## Ta4Co2C in Fd-3m
DFT (r2SCAN) results
Ta 5d PDOS per atom integrated over occupied states: 4.0
normalized first moment of the occupied Ta 5d projected density of states about EF: -2.68 eV
Co 3d PDOS per atom integrated over occupied states: 7.7
normalized first moment of the occupied Co 3d projected density of states about EF: -2.33 eV
C 2p PDOS per atom integrated over occupied states: 3.4
normalized first moment of the occupied C 2p projected density of states about EF: -4.56 eV

## Sc4RuRh3 in I4/mmm
DFT (r2SCAN) results
Sc 3d contribution to N(EF) in states per eV per Sc atom: 0.25
Ru 4d contribution to N(EF) in states per eV per Ru atom: 0.17
Rh 4d contribution to N(EF) in states per eV per Rh atom: 0.13

## GePb2S4 in P2_1/c, monoclinic
r2SCAN+rVV10 results
electric field gradient (EFG) Vzz at germanium nuclei: -1.83 ×10²¹ V/m²
quadrupole asymmetry parameter for germanium: 0.91
absolute value of eQV_zz/h at the germanium nucleus: 8.69 MHz
max. NQR freq. (Ge): 1.35 MHz

## In8Sr in I4/mmm, tetragonal, neutral Sr-on-In antisite (Sr_In) (next to 11 In and 1 Sr), 27-atom supercell
DFT (r2SCAN) results
DOS within ~0.4 eV of EF: 0.414 states/eV per atom

## Bi2CoGaO6 in Cm
r2SCAN+U results
average volume of bismuth atoms by Bader partitioning: 18.7 Å³
average volume of cobalt atoms by Bader partitioning: 8.8 Å³
average volume of gallium atoms by Bader partitioning: 8.0 Å³
average volume of oxygen atoms by Bader partitioning: 12.9 Å³

## TaNiS5 in Cmcm
r2SCAN+rVV10 results
optical dielectric constant (real part, 633 nm): 4.6
ε2 at 633 nm: 13

## Ni6SnZr in P4/mmm, tetragonal
DFT (r2SCAN) results
optical dielectric constant (real part, 633 nm): -12
ε2 at 633 nm: 24

## Cs2F7KMg2 in I4/mmm, tetragonal
hybrid DFT (HSE06) results
calculated bandgap energy: 8.6 eV

## Ta5Se2, sheet
DFT (PBEsol) results
DOS within ~0.4 eV of EF: 0.659 states/eV per atom

## AgIn2La6 in P-62m, hexagonal
DFT (r2SCAN) results
average QTAIM charge of La: 0.79 e
average QTAIM charge of Ag: -1.63 e
average QTAIM charge of In: -1.55 e

## B3SnTa4 in P6_3/mmc, hexagonal
DFT (r2SCAN) results
DOS at the Fermi level (SOC included): 0.23 per eV per atom

## AgF6Ir in R-3, rhombohedral, (10-14)-oriented surface, F-terminated, with F beneath
DFT (r2SCAN) results
change in distance of the outermost F atoms from the slab midplane on relaxation: 0.07 Å

## S2Sc2Se in Immm, orthorhombic, Mg-on-Sc substitution (Mg_Sc)
hybrid DFT (HSE06) results
remark: further charges may be stable
ε(+/-) − Ev: 0.14 eV
Ec − ε(+/-): 1.99 eV

## Ag4Ca3Ge4 in Immm, orthorhombic
DFT (r2SCAN) results
bulk modulus K: 68 GPa

## Ca5Cr3O12 in Pnma
DFT (r2SCAN) results
theoretical density: 3.30 g/cm³
energy relative to competing phases: -1 meV atom⁻¹
atomisation energy per atom: 5.51 eV per atom
electronic DOS g(EF): 0.29 per eV per atom

## Er(SeO3)F in P21/c
DFT (r2SCAN) results
electron polaron coupling constant α: 4.21
electron polaron binding energy Ep: 231 meV
electron polaron effective mass: 5.1 mₑ
hole Fröhlich coupling constant: 5.73
⟨ħω_LO⟩: 52 meV

## Ba3CoO9Ru2 in Cmcm, orthorhombic, at 600 kelvin
r2SCAN+U results
κL along a in a single 100 nm grain: 1.6 W m⁻¹ K⁻¹
b-axis κph within one 100 nm crystallite: 1.7 W m⁻¹ K⁻¹
c-axis κph within one 100 nm crystallite: 1.6 W m⁻¹ K⁻¹

## CIn2O in R-3m, rhombohedral
DFT (PBEsol) results
DOS within ~0.2 eV of EF: 0.130 states/eV per atom

## CsTl2HgBr6 in Cm
r2SCAN+rVV10 results
Tl 6s contribution to N(EF) in states per eV per Tl atom: 0.30
Tl 6p contribution to N(EF) in states per eV per Tl atom: 0.052
Hg 5d contribution to N(EF) in states per eV per Hg atom: 0.006
Br 4p contribution to N(EF) in states per eV per Br atom: 0.17

## BiTi5 in Cmmm, orthorhombic
r2SCAN + spin-orbit coupling results
magnetic anisotropy constant K: 0.12 MJ/m³
E_MAE: 0.082 meV per magnetic atom

## BaPd in Cmcm, orthorhombic
DFT (r2SCAN) results
bulk modulus K: 34 GPa

## Li4Ca2MgSi2N6 in C2/m, N vacancy, site 8j at 0.18 0.14 0.25
hybrid DFT (HSE06) results
remark: further charges may be stable
ε(3+/2+) − Ev: 0.45 eV
Ec − ε(3+/2+): 4.14 eV
ε(2+/+) − Ev: 0.91 eV
Ec − ε(2+/+): 3.68 eV
ε(+/0) − Ev: 3.67 eV
Ec − ε(+/0): 0.92 eV

## Mn3Nb2Sc in P4/mmm, tetragonal, under 8 GPa pressure
PBEsol+DMFT results
remark: doubtful: the result may owe much to the strain of another method's geometry
largest local d moment surviving at long times in the paramagnet: 0.483 Bohr magnetons
maximum instantaneous local moment of a d shell: 1.950 Bohr magnetons
quasiparticle mass enhancement factor m*/mb: 1.471

## Ag2GeHgS2Te2 in C2, monoclinic, Te vacancy (V_Te), at the allowed chemical potentials that minimize its formation energy
r2SCAN+rVV10 with HSE06 band edges results
ΔHf (EF = E_VBM + Eg/2): 1.36 eV